DFT results

BaSrZrTiO6 (space group F-43m) / r2SCAN / unit cell volume (40 atoms) 537.3 Å³ / volume per atom 13.43 Å³
NaLi5P2 (space group P4/mmm) / r2SCAN+rVV10 / volume of the conventional unit cell 112.0 Å³ / number of atoms in the cell 8
Ba2SrHf3O9 (space group Cmmm) / vdW-DF-C09 / unit cell volume (30 atoms) 428.0 Å³
MgAg (space group R-3m) / PBE / volume of the conventional unit cell (hexagonal axes, 6 atoms) 111.1 Å³